Calculated properties

| Compound | Space group | System | Functional | Largest long-lived d-shell local moment in the paramagnetic state [μ_B] | Maximum short-time (τ = 0) d-shell moment [μ_B] |
|---|---|---|---|---|---|
| CaRuBi2O8 | P2/m | neutral Bi vacancy, 24-atom cell | PBEsol+DMFT | 0.591 | 1.741 |